DFT results

* Nb(110) coating on molybdenum disilicide-type MoSi2(101): r2SCAN+rVV10 (remark: this method failed its lab check) interfacial cleavage energy 4.14 J/m^2, interfacial work of adhesion (bounded above by 2γ of the metal) 4.14 J/m^2, contact angle 48 degrees